formula	volume of the unit cell (experimental) [Å³]
Cu2AlMn (cubic, Fm-3m, Z = 4)	206.6
Ga2O3 (α, D5_1 type, R-3c, hexagonal axes, 30 atoms per cell)	285.9